First-principles data

crystal & space group & functional & remark & result \\
\hline
tetragonal ordered InAs$_{0.5}$Sb$_{0.5}$ & P$\bar{4}$m2 & PBE+D3 & - & unit cell volume (4 atoms) 129.5 Å³ \\
rhombohedral ruthenium cobalt nickel silicide RuCoNi$_{2}$Si$_{8}$ & R$\bar{3}$m & DFT (PBE) & - & unit cell volume (hexagonal axes, 36 atoms) 491.2 Å³ \\
trigonal cesium lead thallium chloride CsPbTlCl$_{6}$ & P312 & r2SCAN+SOC & - & unit cell volume (Z = 1) 342.4 Å³; volume per atom 38.05 Å³ \\
CaCu4Ga & P-6m2 & DFT (r2SCAN) & - & unit cell volume 91.68 Å³; number of formula units Z 1 \\
monoclinic Sc$_{4}$AsS$_{4}$ & C2/m & DFT (PBEsol) & - & unit cell volume (Z = 2) 353.6 Å³ \\
trigonal thorium tin carbide Th$_{2}$SnC$_{6}$ & P$\bar{3}$m1 & DFT (r2SCAN) & - & unit cell volume 140.0 Å³; number of formula units Z 1; volume per atom 15.56 Å³ \\
orthorhombic NaSbN$_{2}$ & Pna2$_{1}$ & r2SCAN+rVV10 & - & unit cell volume 246.4 Å³; number of formula units Z 4 \\
triclinic GaFrSSe & P$\bar{1}$ & DFT (PBEsol) & - & unit cell volume 261.0 Å³; number of atoms in the cell 8; volume per atom 32.63 Å³ \\
tetragonal ZnSO$_{4}$ (zinc sulphate) & I$\bar{4}$ & r2SCAN+rVV10 & - & unit cell volume 169.8 Å³; number of atoms in the cell 12 \\
tetragonal indium gallium aluminum antimonide In$_{2}$GaAlSb$_{4}$ & P$\bar{4}$m2 & DFT-LDA & - & unit cell volume 245.2 Å³; number of formula units Z 1 \\
trigonal radium zinc oxide RaZnO$_{2}$ & P3$_{1}$21 & DFT (r2SCAN) & - & unit cell volume 212.9 Å³; number of atoms in the cell 12 \\
tetragonal zinc nickel oxide ZnNi$_{2}$O$_{4}$ & I4$_{1}$/amd & DFT (PBE) & - & unit cell volume 283.4 Å³; number of formula units Z 4; volume per atom 10.12 Å³ \\
Cu6Zn2N & Fm-3m & HISS & - & unit cell volume (Z = 4) 432.5 Å³ \\
hexagonal AlHf$_{4}$C$_{2}$As & P$\bar{6}$m2 & DFT (r2SCAN) & - & unit cell volume (8 atoms) 129.1 Å³ \\
TiMoN & Fdd2 & DFT (PBEsol) & - & unit cell volume (24 atoms) 283.3 Å³ \\
trigonal InB$_{2}$AlN$_{4}$ & P3m1 & PET-OMAD-S (machine-learned potential) & - & unit cell volume 147.7 Å³; number of atoms in the cell 16 \\
tetragonal copper gallium telluride CuGa$_{2}$Te$_{4}$ & P$\bar{4}$2m & DFT (PBEsol) & - & unit cell volume 198.4 Å³; number of formula units Z 1 \\
zincblende magnesium sulphide & - & DFT-LDA & - & unit cell volume 175.0 Å³; number of formula units Z 4; volume per atom 21.87 Å³ \\
monoclinic Pt-Cu compound PtCu$_{2}$ & P2$_{1}$/m & DFT (r2SCAN) & - & unit cell volume (6 atoms) 77.82 Å³; volume per atom 12.97 Å³ \\
monoclinic CuBa$_{2}$TeO$_{6}$ & C2/m & r2SCANh & - & unit cell volume 564.0 Å³; number of formula units Z 4 \\
CePrH6 & P4/mmm & DFT (r2SCAN) & - & unit cell volume 79.84 Å³; number of atoms in the cell 8 \\
trigonal ordered Ge$_{0.375}$Si$_{0.625}$C & P3m1 & rev-vdW-DF2 & - & unit cell volume (16 atoms) 188.9 Å³ \\
C15 Co$_{2}$Sc & - & DFT-LDA & doubtful & unit cell volume (Z = 8) 295.6 Å³ \\
cubic Nb-Mn-Co-Ga compound NbMnCoGa & F$\bar{4}$3m & SG4 & - & unit cell volume 202.9 Å³; number of formula units Z 4 \\